Calculated properties

Calculations on N(O) (site 2 of 2) in silica (P6_322) (1 out of 24) with DFT (r2SCAN) yield a net μ_spin per cell of 1 μB and a maximum site-projected spin moment of 0.520 μB.

Calculations on Tl2Sn3Se3Cl2 (Imm2) with rev-vdW-DF2 yield a magnetic moment per atom of 0.00 Bohr magnetons per atom.

Calculations on Cs2ZrSeCl4 (P4mm) with DFT (r2SCAN) yield a mean atomic volume of 36.6 Å³/atom.

Calculations on In4AsP3 (I-42m) (gap: G0W0, wavelength: 589, thickness: 500) with r²SCAN with independent particles and G0W0's gap yield a variation of the optical absorption onset with polarisation of 0.00 eV, an optical absorption coefficient α at 589 nm of 6.43 per μm, a theoretical maximum solar cell efficiency for a film 500 nm thick of 30.6 % and an ε_∞ (IPA) of 9.71.